First-principles data

At the r2SCAN+DMFT at 600 K with a fixed double counting, paramagnetic level, MnAlSi [P4/nmm] (double counting: fixed, bands: r2scan, kelvin: 600) shows a DMFT-calculated electronic gap of the paramagnet of 0.0 eV, a largest screened local moment along one axis from paramagnetic DMFT of 1.60 μB and a max. local √⟨m_z²⟩ (DMFT) of 2.33 μB.

According to r2SCAN+rVV10, the interface between CuZn (110) and corundum-structured Al2O3 (01−12) (remark: this method failed a lab check: a work of adhesion's change between two substrates) has an interfacial cleavage energy of 0.99 J/m2, a W_adh (upper limit 2 × metal surface energy) of 0.99 J/m2 and an equilibrium contact angle of 113 degrees.

According to PET-OMat-S (machine-learned potential), GaRh6Nb [P4/mmm, no. 123] has a heat of formation of -0.41 eV per atom.

At the r²SCAN level, ZnAu6Sb [C2/m, no. 12] shows a Sb 5p electron count per atom (filled states) of 3.5 and a normalized first moment of the occupied Sb 5p projected density of states about EF of -4.25 eV.

At the r2SCAN with the gap of HSE06, with independent particles level, gold monosulfide [Cccm, no. 66] shows a 193 nm k value of the film of 1.32 and an optical constant n of the film at a wavelength of 193 nm of 2.41.

At the r²SCAN level, CoNbAs [Pnma, no. 62] shows a Nb 4d electron count per atom (filled states) of 4.4, a normalized first moment of the occupied Nb 4d projected density of states about EF of -3.06 eV, a Co 3d electron count per atom (filled states) of 7.9, a normalized first moment of the occupied Co 3d projected density of states about EF of -2.19 eV, an As 4s electron count per atom (filled states) of 1.4 and a normalized first moment of the occupied As 4s projected density of states about EF of -13.08 eV.

At the r²SCAN level, YAl7N8 [Cm] (at 300 K) shows a heat-carrier mean free path (median) of 120 nm, a median group velocity of heat-carrying phonons of 4.6 km/s and a median lifetime of the phonons responsible for heat conduction of 27 ps.

At the r2SCAN+rVV10 level, Bi2Sn4P [R-3m, no. 166] shows a CIE L* of 94, a redness (a*) of 0.00, a CIELAB yellow-blue coordinate b* of 1 and a C* value in CIELAB color space of 1.

At the r²SCAN level, Cs3AlGe2O7 [C2/c] (at 300 K) shows a heat-carrier mean free path (median) of 13 nm, a median group velocity of heat-carrying phonons of 1.7 km/s and a median lifetime of the phonons responsible for heat conduction of 7.2 ps.

According to r²SCAN, K3B6O10Br [R3m, no. 160] (for T = 600 K) has a phonon frequency at which cumulative κ_lat reaches 50% of the total of 77 cm⁻¹ and a phonon frequency at which cumulative κ_lat reaches 90% of the total of 649 cm⁻¹.

According to r²SCAN, Mg2Ge3O8 [P63mc] has an atomic volume of 10.3 Å³/atom.

At the optB86b-vdW level, Au7Pd [Fm-3m, no. 225] shows a heat of formation of -0.04 eV per atom.

At the r²SCAN level, La3Fe4Ga4 [I-43m] shows a shear modulus G of 36.8 GPa, a Young's modulus E of 94.8 GPa, a negative ratio of transverse to axial strain of 0.29, a ρ_calc of 6.74 g/cm^3, a K of 74.8 GPa and a Ranganathan–Ostoja-Starzewski anisotropy index of 0.03.

According to r²SCAN, InAg2YS4 [Imma, no. 74] has an average volume of silver atoms by Bader partitioning of 18.9 Å^3, an average volume of yttrium atoms by Bader partitioning of 14.2 Å^3, an average volume of indium atoms by Bader partitioning of 15.5 Å^3 and an average volume of sulfur atoms by Bader partitioning of 24.8 Å^3.

According to r²SCAN, Pd3U3Sb4 [I-43d, no. 220] has a shear modulus G of 44.6 GPa, a Young's modulus E of 116 GPa, a negative ratio of transverse to axial strain of 0.30, a ρ_calc of 10.8 g/cm^3, a K of 94.7 GPa and a Ranganathan–Ostoja-Starzewski anisotropy index of 0.01.

At the r²SCAN level, In3Hf2Sc [P4/mmm, no. 123] shows an In 5p electron count per atom (filled states) of 2.3 and a normalized first moment of the occupied In 5p projected density of states about EF of -2.98 eV.

At the r²SCAN level, CoNi4Li3O8 [C2/m, no. 12] (remark: the magnetic order is undecided) shows a maximum local magnetic moment of 1.59 μB, a net magnetization of 0.17 T, an unsigned degree of spin polarisation at EF of 100 % and an energy change from FM to the most stable non-FM ordering of -63 meV per magnetic atom.

According to r²SCAN, Ag2MnV2Se6 [C2/m] has a degree of transport spin polarisation of 100 %.

At the r²SCAN level, BaHCl [P4/nmm] shows a VB1–VB2 splitting of 0.11 eV.

At the r²SCAN level, InRh2Sc2 [Immm, no. 71] shows a mean net atomic charge of Sc from Bader analysis of 1.56 e, a mean net atomic charge of Rh from Bader analysis of -1.52 e and a mean net atomic charge of In from Bader analysis of -0.07 e.

According to r²SCAN, a Zn4Ba3Ge4(010) slab [Immm, no. 71] (Zn4Ba3Ge4-terminated, with Zn4Ba3Ge4 beneath) has a Δz of surface Ba (positive away from the slab center) of -0.09 Å.

According to HSE06, TiIrZnAl [F-43m] has a calculated Eg (direct) of 1.40 eV, a calculated band gap including spin-orbit coupling of 0.71 eV and a calculated minimum direct band gap with spin-orbit coupling of 1.33 eV.

According to r²SCAN, InAu2La5 [I4/mcm, no. 140] has a N_5d(EF) of La in states/(eV·La atom) of 1.02, a N_4f(EF) of La in states/(eV·La atom) of 0.13, a N_5d(EF) of Au in states/(eV·Au atom) of 0.077, a N_5s(EF) of In in states/(eV·In atom) of 0.053 and a N_5p(EF) of In in states/(eV·In atom) of 0.72.

According to r²SCAN, Sc3Se3S [I4_132, no. 214] has an optical transmission window width above the lowest-energy plasmon of 0.00 eV, a photon-energy span of the hyperbolic band of 0.00 eV, a C*ab of 9, a CIE L* of 62, an a* value of -9 and a CIE b* of -1.